compound & symmetry & case & functional & remark & result \\
\hline
Bi2In4S9 & P-3c1 & S on In's site, site 4d at 1/3 2/3 0.02, in the growth that favours it most & r2SCAN with HSE06 band edges & further charges may be stable & E$_f$(q = +1, E$_F$ = E$_{VBM}$) 0.87 eV; E$_f$(q = 0, E$_F$ = E$_{VBM}$) 1.74 eV; E$_f$(q = -1, E$_F$ = E$_{VBM}$) 2.49 eV \\
monoclinic RbLaW$_2$O$_8$ & C2/m & Eu substituting for La (Eu$_{La}$), in the growth limit that most favours this defect & r2SCAN with HSE06 band edges & - & E$_f$(q = +2, E$_F$ = E$_{VBM}$) 0.32 eV; E$_f$(q = 0, E$_F$ = E$_{VBM}$) 0.12 eV; E$_f$(q = -1, E$_F$ = E$_{VBM}$) 3.31 eV \\
ZnO & - & Zr substituting for Zn (Zr$_{Zn}$), in the growth limit that most favours this defect & r2SCAN with HSE06 band edges & further charges may be stable & E$_f$(q = +2, E$_F$ = E$_{VBM}$) -3.23 eV; E$_f$(q = +1, E$_F$ = E$_{VBM}$) -0.84 eV; E$_f$(q = 0, E$_F$ = E$_{VBM}$) 1.66 eV \\
tetragonal Sr$_3$Te$_2$S & I4/mmm & N substituting for S (N$_{S}$), in the growth limit that most favours this defect & r2SCAN+rVV10 with HSE06 band edges & - & E$_f$(q = +3, E$_F$ = E$_{VBM}$) 0.68 eV; E$_f$(q = +2, E$_F$ = E$_{VBM}$) 0.71 eV; E$_f$(q = 0, E$_F$ = E$_{VBM}$) 1.92 eV; E$_f$(q = -1, E$_F$ = E$_{VBM}$) 2.91 eV \\